L12 Co3Ti (space group Pm-3m) by DFT-r2SCAN -> bare plasma frequency ωpl 4.67 eV, square root of the mean-square Fermi velocity 3.39 ×10⁵ m/s, ρ0λ product 8.96 ×10⁻¹⁶ Ω m², spin polarization P of the electric current -53 %
SrPd (space group P63/mmc) by DFT-r2SCAN -> bare plasma frequency ωpl 3.08 eV, square root of the mean-square Fermi velocity 4.87 ×10⁵ m/s, ρ0λ product 27.5 ×10⁻¹⁶ Ω m², ωp,min 2.46 eV, largest principal value of ωp 4.05 eV, figure of merit ρλ along the optimal transport axis 15.5 ×10⁻¹⁶ Ω m²
Al8GdEu3 (space group R3m) by DFT-r2SCAN -> bare plasma frequency ωpl 2.69 eV, square root of the mean-square Fermi velocity 3.24 ×10⁵ m/s, ρ0λ product 23.4 ×10⁻¹⁶ Ω m², ωp,min 1.71 eV, largest principal value of ωp 3.06 eV, figure of merit ρλ along the optimal transport axis 18.6 ×10⁻¹⁶ Ω m²
IrFeHfSc (space group F-43m) by DFT-r2SCAN -> bare plasma frequency ωpl 3.74 eV, square root of the mean-square Fermi velocity 5.32 ×10⁵ m/s, ρ0λ product 19.8 ×10⁻¹⁶ Ω m²
Ba2In7Ge (space group P-4m2) by DFT-r2SCAN -> bare plasma frequency ωpl 3.62 eV, square root of the mean-square Fermi velocity 8.47 ×10⁵ m/s, ρ0λ product 35.3 ×10⁻¹⁶ Ω m², ωp,min 1.54 eV, largest principal value of ωp 4.30 eV, figure of merit ρλ along the optimal transport axis 25.7 ×10⁻¹⁶ Ω m²
Zn5Ag2Co (space group I4/mmm) by DFT-r2SCAN -> bare plasma frequency ωpl 4.96 eV, square root of the mean-square Fermi velocity 8.35 ×10⁵ m/s, ρ0λ product 17.8 ×10⁻¹⁶ Ω m², ωp,min 3.95 eV, largest principal value of ωp 5.39 eV, figure of merit ρλ along the optimal transport axis 15.5 ×10⁻¹⁶ Ω m²
W5Ta6Ti (space group Immm) by DFT-r2SCAN -> bare plasma frequency ωpl 5.88 eV, square root of the mean-square Fermi velocity 5.27 ×10⁵ m/s, ρ0λ product 8.12 ×10⁻¹⁶ Ω m², ωp,min 5.45 eV, largest principal value of ωp 6.61 eV, figure of merit ρλ along the optimal transport axis 6.30 ×10⁻¹⁶ Ω m²
NiHf2Ge (space group P2_1/m) by DFT-r2SCAN -> bare plasma frequency ωpl 3.64 eV, square root of the mean-square Fermi velocity 3.81 ×10⁵ m/s, ρ0λ product 14.8 ×10⁻¹⁶ Ω m², ωp,min 2.91 eV, largest principal value of ωp 4.15 eV, figure of merit ρλ along the optimal transport axis 11.6 ×10⁻¹⁶ Ω m²
Cu4ULuSi4 (space group P4/mmm) by DFT-r2SCAN -> bare plasma frequency ωpl 3.19 eV, square root of the mean-square Fermi velocity 4.50 ×10⁵ m/s, ρ0λ product 24.5 ×10⁻¹⁶ Ω m², ωp,min 1.87 eV, largest principal value of ωp 3.67 eV, figure of merit ρλ along the optimal transport axis 19.2 ×10⁻¹⁶ Ω m²
Sn3RuY (space group I4mm) by DFT-r2SCAN -> bare plasma frequency ωpl 3.64 eV, square root of the mean-square Fermi velocity 5.83 ×10⁵ m/s, ρ0λ product 22.2 ×10⁻¹⁶ Ω m², ωp,min 3.13 eV, largest principal value of ωp 4.49 eV, figure of merit ρλ along the optimal transport axis 14.8 ×10⁻¹⁶ Ω m²
Gd5C6Cl3 (space group C2/m) by DFT-r2SCAN -> bare plasma frequency ωpl 2.27 eV, square root of the mean-square Fermi velocity 3.92 ×10⁵ m/s, ρ0λ product 40.5 ×10⁻¹⁶ Ω m², ωp,min 1.54 eV, largest principal value of ωp 2.58 eV, figure of merit ρλ along the optimal transport axis 31.8 ×10⁻¹⁶ Ω m²
InY4 (space group C2/m) by DFT-r2SCAN -> bare plasma frequency ωpl 1.77 eV, square root of the mean-square Fermi velocity 2.20 ×10⁵ m/s, ρ0λ product 37.4 ×10⁻¹⁶ Ω m², ωp,min 1.48 eV, largest principal value of ωp 1.94 eV, figure of merit ρλ along the optimal transport axis 31.2 ×10⁻¹⁶ Ω m²
Cu2Ba2As3 (space group Cmcm) by r2SCAN+rVV10 -> bare plasma frequency ωpl 2.23 eV, square root of the mean-square Fermi velocity 4.55 ×10⁵ m/s, ρ0λ product 46.5 ×10⁻¹⁶ Ω m², ωp,min 0.92 eV, largest principal value of ωp 3.17 eV, figure of merit ρλ along the optimal transport axis 24.4 ×10⁻¹⁶ Ω m²
WVAsP (space group Pmn2_1) by DFT-r2SCAN -> bare plasma frequency ωpl 1.68 eV, square root of the mean-square Fermi velocity 1.97 ×10⁵ m/s, ρ0λ product 36.7 ×10⁻¹⁶ Ω m², ωp,min 1.55 eV, largest principal value of ωp 1.85 eV, figure of merit ρλ along the optimal transport axis 32.0 ×10⁻¹⁶ Ω m²
Cr4MoTi (space group F-43m) by DFT-r2SCAN -> bare plasma frequency ωpl 3.94 eV, square root of the mean-square Fermi velocity 2.78 ×10⁵ m/s, ρ0λ product 9.61 ×10⁻¹⁶ Ω m²
AuSc4SiC2 (space group P-6m2) by DFT-r2SCAN -> bare plasma frequency ωpl 3.34 eV, square root of the mean-square Fermi velocity 3.99 ×10⁵ m/s, ρ0λ product 22.2 ×10⁻¹⁶ Ω m², ωp,min 1.09 eV, largest principal value of ωp 4.02 eV, figure of merit ρλ along the optimal transport axis 15.9 ×10⁻¹⁶ Ω m²